Simulation summary

Rh2NbZr6 (C2/m, #12) by r2SCAN => bandwidth of hyperbolic dispersion 0.00 eV, interband ε_2 averaged over 800–2500 nm 56
Os3ScB4 (Cmcm, #63) by r2SCAN => reflectance at a wavelength of 450 nm 46 %, reflectance at a wavelength of 550 nm 49 %, reflectance at a wavelength of 633 nm 47 %, reflectance at a wavelength of 650 nm 46 %
Ac4Si2PO8Cl (P21/m, #11) by r2SCAN+rVV10 => elastic shear modulus 44 GPa, Young's modulus of elasticity 113 GPa
sphalerite ZnSe, substitutional Li impurity at the Zn site complexed with H at an interstitial site by HSE06 => binding energy E_b (energy cost of separating the pair) for Fermi energy at the valence band edge 0.77 eV, binding energy E_b (energy cost of separating the pair) for Fermi energy at mid-gap 0.77 eV, binding energy E_b (energy cost of separating the pair) for Fermi energy at the conduction band edge -0.35 eV, binding energy E_b (energy cost of separating the pair) for neutral defects 3.00 eV
HfPd5Al4 (P4/mmm) by PET-OMat-S (machine-learned potential) (remark: without LO-TO splitting) => highest-frequency Γ mode without LO–TO splitting 298 cm^-1
GaIrTi4 (C2/m, #12) by r2SCAN => absorptive part of the interband relative permittivity at 3 eV 16, absorptive part of the interband relative permittivity at 5 eV 10
ScZn2 (P6/mmm), -1% biaxial strain in the (0001) plane by PBEsol => lowest zone-center optical phonon frequency (negative if imaginary) 115.2 cm^-1
BaSbO2Cl (Cmcm, #63), temperature: 300 K by r2SCAN => v_median of heat carriers along the axis of largest κ 2.3 km/s, median τ of heat-carrying phonons along the κ_max direction 8.7 ps
Cs3Cd2MnBr9 (P-3m1) by r2SCAN+U+rVV10 => minimum Mn–Br interatomic distance 2.68 Å, minimum Cd–Br interatomic distance 2.75 Å, minimum Cs–Br interatomic distance 3.85 Å
SnRuHf (Pnma, #62) by r2SCAN => solar absorptance α_s (opaque) 48 %, T_vis of a 10 nm film 23 %, bandwidth of hyperbolic dispersion 0.00 eV, interband ε_2 averaged over 800–2500 nm 28
Ba3Sr5Si16 (Pm) by HSE06 => calculated E_gap 1.18 eV
IrNi2Ta (Cmcm, #63) by r2SCAN => real part ε_1 of the complex permittivity for 633 nm light 8.2, ε_2 at 633 nm 34
Ta2VF12 (P-1), (001) surface, ending in F over F, F and Ta, from the bulk band edges by r2SCAN+U+rVV10 => surface electron affinity 3.99 eV
AlNi2Hf2 (P4/mbm, #127) by r2SCAN => NN Ni–Ni separation 2.50 Å, minimum Hf–Ni interatomic distance 2.57 Å, minimum Ni–Al interatomic distance 2.74 Å
Cs6H2Br3Cl (C2/m, #12) by r2SCAN+rVV10 => V/N 40.9 Å3/atom
Pt2RhLa (R-3m, #166) by r2SCAN => minimum Rh–Pt interatomic distance 2.67 Å, minimum La–Pt interatomic distance 3.12 Å, minimum La–Rh interatomic distance 3.12 Å
Si0.5625Ge0.3125Sn0.125/germanium grown on Ge(001) by HSE06 + spin-orbit coupling => VBM of the first layer relative to the second layer -0.283 eV, calculated energy gap of the first layer 0.767 eV, calculated energy gap of the second layer 0.716 eV
MnCd3I8 (R-3m, #166) by r2SCAN+U+rVV10 => mean Mn spin magnetic moment including the spin polarization it induces 5 Bohr magnetons
Ga3IrMg3Ge2 (P-62m, #189) by r2SCAN => CIE L* 78, CIE a* -1, b* -2, C* (CIELAB color) 2
Nb6VRh (Pm-3) by r2SCAN + spin-orbit coupling => vanadium orbital moment m_orb for S ∥ a -0.046 Bohr magnetons
NaLiNbBr6 (P-31c) by r2SCAN+rVV10 => E_form -1.34 eV/atom
ScAgRb2F6 (Fm-3m, #225) by HSE06 with independent particles => Abbe number from the HSE06 band structure 77.6, ion-clamped IPA dielectric constant computed on HSE06 bands 2.22
CaP2O6 (Cc, #9), substitutional Mg impurity at the Ca site, Wyckoff position 4a at (-0.0, 0.43, 0.51), chemical potentials most favourable to the defect by r2SCAN with HSE06 band edges => defect formation energy of the 0 charge state for E_F at the valence band edge 0.81 eV, defect formation energy of the -2 charge state for E_F at the valence band edge 13.16 eV
BiSc2Te (R3m, #160) by r2SCAN+rVV10 => V/N 26.3 Å3/atom
CaCu2O3 (Pmmn), Cu 2p3/2 core level by HSE06 => BE relative to the VBM 929.54 eV
Ti2Al5Ag (Amm2) by PBEsol+SOC (remark: doubtful: it includes the strain energy of another functional's geometry) => energy relative to the composition-weighted average of TiAg3 and TiAl3 in their P63/mmc forms -49.92 meV/atom
InFeCu2S4 (I-42m, #121) by r2SCAN => first-order pressure coefficient of the electronic gap -8.0 meV/GPa, calculated derivative of the band gap with respect to ln V 0.63 eV, calculated a_V (lowest direct gap) 0.82 eV, volume scaling exponent of the magnetic moment 0.17, hydrostatic bulk modulus 79.5 GPa
C10H16N2O7 (P1, #1) by r2SCAN+rVV10 => C 2p orbital occupancy per atom 2.5, barycentre of the filled part of the C 2p band referenced to the valence band edge E_v -5.44 eV, H 1s orbital occupancy per atom 0.5, barycentre of the filled part of the H 1s band referenced to the valence band edge E_v -6.39 eV, O 2p orbital occupancy per atom 4.7, barycentre of the filled part of the O 2p band referenced to the valence band edge E_v -3.87 eV
ScLi3I6 (C2, #5) by r2SCAN + spin-orbit coupling => valence-band spin splitting 0.00 meV, spin-orbit-induced spin splitting in the conduction band 0.00 meV
GaAgV4C2 (P-6m2, #187) by r2SCAN => average volume of vanadium atoms by Bader partitioning 9.6 Å³, average volume of silver atoms by Bader partitioning 19.6 Å³, average volume of gallium atoms by Bader partitioning 17.9 Å³, average volume of carbon atoms by Bader partitioning 10.6 Å³
Ga4MnO8 (C2/m, #12), temperature: 600 K by r2SCAN+U => median mean free path of heat-carrying phonons 27 nm, median speed of heat-carrying phonons 3.7 km/s, median phonon lifetime (heat-carrying modes) 6.7 ps
Be2MgSe3 (Cc, #9) by r2SCAN => average electron effective mass 0.37 m_0